Computed values

HSE06 run on ZrPtAg (I4mm, no. 107) finished: cell volume (6 atoms) = 108.3 Å³
PET-OMat-S (machine-learned potential) run on Heusler ScNi2Sn (Fm-3m) finished: cell volume = 244.7 Å³, number of formula units Z = 4
PBE run on Ag4Pd (Ccce, no. 68) finished: cell volume = 387.8 Å³, number of formula units Z = 4
r2SCAN run on BaNd2ZnS5 (I4/mcm, no. 140) finished: cell volume (Z = 4) = 848.9 Å³, volume per atom = 23.58 Å³